Simulation summary

Within HSE06, Pb4TeSe3 [Cmmm] is found to have a calculated band gap E_g of 0.58 eV.
Within r²SCAN+rVV10, cubic Bi4Au3Ce3 [#220] is found to have a V/N of 27.0 Å^3/atom.
Within r²SCAN+rVV10, Sr2YSe3 [P-3m1] is found to have a reflectance at a wavelength of 450 nm of 12 %, a reflectance at a wavelength of 550 nm of 6 %, a reflectance at a wavelength of 633 nm of 6 % and a reflectance at a wavelength of 650 nm of 9 %.
Within r²SCAN+U, orthorhombic CoY3O6 [#36] (remark: without scattering by spins) is found to have a lattice thermal conductivity along the a axis at 300 K from the Boltzmann transport equation with r2SCAN+U of 3.27 W/mK, a r2SCAN+U phonon thermal conductivity in the b direction at 300 K from the Boltzmann transport equation of 2.96 W/mK, a c-axis lattice thermal conductivity at 300 K from the Boltzmann transport equation with r2SCAN+U of 5.11 W/mK, a largest eigenvalue of κ_lat (r2SCAN+U, phonon BTE, T = 300 K) of 5.11 W/mK and an orientation-averaged κ_ph at 300 K with all elements monoisotopic (Boltzmann transport, r2SCAN with a Hubbard U correction) of 3.78 W/mK.
the orthorhombic Fe2CsSe3 (1 1 0) surface [#63] (22.1-Å-thick slab) was studied in HSE06, where its net spin moment equals 0.83 Bohr magnetons per atom.
Within r²SCAN with hybrid band edges, an amorphous Si0.7Tb0.3O1.59N0.18/gallium nitride stack (remark: a learned potential made the glass; this method failed a lab check: barrier for electrons; 4f levels left out) is found to have a conduction band offset (barrier for electrons) of 2.90 eV.
monoclinic In5Ni2Sc4 [#10] was studied in r²SCAN, where its 3d-projected local density of states at the Fermi level per eV per scandium atom equals 0.74, its 3d-projected local density of states at the Fermi level per eV per nickel atom equals 0.28, its 5s-projected local density of states at the Fermi level per eV per indium atom equals 0.040 and its 5p-projected local density of states at the Fermi level per eV per indium atom equals 0.34.
Within PBEsol, cubic AuCa2P [#225] is found to have an enthalpy of formation of -0.92 eV atom⁻¹.